First-principles data

When BaCa3Se4 [No. 194] (T = 600 K) is calculated with r2SCAN+rVV10, the median mean free path of heat-carrying phonons is 8.8 nm, the median velocity of the phonons responsible for heat conduction is 1.9 km s⁻¹ and the median relaxation time of heat-carrying phonons is 5.6 ps.
When perovskite LuGaO3 [No. 62] (T = 300 K) is calculated with DFT (r2SCAN), the median mean free path of heat-carrying phonons is 47 nm, the median velocity of the phonons responsible for heat conduction is 2.8 km s⁻¹ and the median relaxation time of heat-carrying phonons is 16 ps.
We ran DFT (r2SCAN) on MnScInS4 [No. 74] (T = 300 K) and found that its median mean free path of heat-carrying phonons is 120 nm, its median velocity of the phonons responsible for heat conduction is 2.8 km s⁻¹ and its median relaxation time of heat-carrying phonons is 33 ps.
When B19 TiAu (T = 600 K) is calculated with DFT (r2SCAN), the median mean free path of heat-carrying phonons is 11 nm, the median velocity of the phonons responsible for heat conduction is 2.0 km s⁻¹ and the median relaxation time of heat-carrying phonons is 5.9 ps.
When InAsO3 [No. 160] (T = 600 K) is calculated with DFT (r2SCAN), the median mean free path of heat-carrying phonons is 23 nm, the median velocity of the phonons responsible for heat conduction is 2.4 km s⁻¹ and the median relaxation time of heat-carrying phonons is 8.8 ps.
We ran DFT (r2SCAN) on monoclinic CuNb2O6 [No. 14] (T = 300 K) and found that its median mean free path of heat-carrying phonons is 24 nm, its median velocity of the phonons responsible for heat conduction is 2.7 km s⁻¹ and its median relaxation time of heat-carrying phonons is 8.4 ps.
We ran r2SCAN+rVV10 on MgZnSnSe4 [No. 82] (T = 600 K) and found that its median mean free path of heat-carrying phonons is 33 nm, its median velocity of the phonons responsible for heat conduction is 2.0 km s⁻¹ and its median relaxation time of heat-carrying phonons is 16 ps.
We ran DFT (r2SCAN) on MoO3 [No. 33] (T = 600 K) and found that its median mean free path of heat-carrying phonons is 2.0 nm, its median velocity of the phonons responsible for heat conduction is 2.9 km s⁻¹ and its median relaxation time of heat-carrying phonons is 0.69 ps.
When Hf2N2S [No. 164] (T = 600 K) is calculated with DFT (r2SCAN), the median mean free path of heat-carrying phonons is 12 nm, the median velocity of the phonons responsible for heat conduction is 2.7 km s⁻¹ and the median relaxation time of heat-carrying phonons is 5.2 ps.
We ran DFT (r2SCAN) on orthorhombic Eu2TiO5 (T = 600 K) and found that its median mean free path of heat-carrying phonons is 28 nm, its median velocity of the phonons responsible for heat conduction is 2.9 km s⁻¹ and its median relaxation time of heat-carrying phonons is 8.1 ps.
When Bi2Te2S [No. 11] (T = 300 K) is calculated with r2SCAN+rVV10, the median mean free path of heat-carrying phonons is 3.8 nm, the median velocity of the phonons responsible for heat conduction is 1.2 km s⁻¹ and the median relaxation time of heat-carrying phonons is 3.4 ps.
When cubic K2LiAlF6 [Fm-3m] (at 300 K) is calculated with DFT (r2SCAN), the median mean free path of heat-carrying phonons is 11 nm, the median velocity of the phonons responsible for heat conduction is 3.4 km s⁻¹ and the median relaxation time of heat-carrying phonons is 3.2 ps.